Computed values

[r²SCAN] LaMoN₃ (No. 161) (remark: without LO-TO splitting): ω_max(Γ) = 942 cm⁻¹
[r²SCAN] trimanganese silicide (No. 221): formation energy from the elements = -0.17 eV/atom; vs experiment: Mn3Si (Fm-3m): formation enthalpy -137 kJ/mol (298 K)
[r²SCAN+U and HSE06] Y₃Fe₂Ga₃O₁₂ garnet: high-frequency dielectric constant ε_∞ = 4.00, ionic part of the relative permittivity = 10.1, index of refraction (n) = 2.00, birefringence magnitude = 0.000, R (below E_g) = 0.111, electronic contribution to the polarizability = 28.1 Å³ per formula unit
[HSE06+SOC] junction between In₀.₀₆₂₅Ga₀.₉₃₇₅N and In₀.₂₅Al₀.₅Ga₀.₂₅N, (101̄0) orientation, at the in-plane lattice constant of ZnO: computed energy gap of In₀.₀₆₂₅Ga₀.₉₃₇₅N = 2.889 eV, computed energy gap of In₀.₂₅Al₀.₅Ga₀.₂₅N = 2.984 eV
[r²SCAN] KBi₂CuS₄ (No. 36): energy above the convex hull = 1 meV atom⁻¹, cohesive energy per atom = 3.29 eV/atom, density ρ = 5.41 g/cc, formation energy per atom including spin-orbit coupling = -0.566 eV/atom
[r²SCAN] Rb₂Sn(IO₃)₆ (No. 148): low-frequency dielectric constant = 11.2
[r²SCAN] CrRu₄Al₃ (No. 139): volume per atom = 13.1 Å3/atom
[r²SCAN] Li₃TiPt₄ (No. 139): computed fundamental gap including spin–orbit effects = 0.00 eV
[rVV10] Mo₂TiS₃Se₃ (No. 146), same cell size and shape as Zr₂TiS₃Se₃: frequency of the lowest Γ-point optical mode (negative values denote imaginary frequencies) = -68.24 cm⁻¹
[r²SCAN] VPtGa (No. 65): CIE 1976 lightness = 76, a* value = -1, CIELAB yellow-blue coordinate b* = 0.00, CIELAB chroma = 1
[r²SCAN] RhIrSe₆ (No. 2): formation energy from the elements = -0.30 eV/atom
[r²SCAN] LaZnAl2Ga (I4mm), on the lattice of LaZnAl2Si (remark: doubtful): DOS within ~0.2 eV of E_F = 0.264 states/eV per atom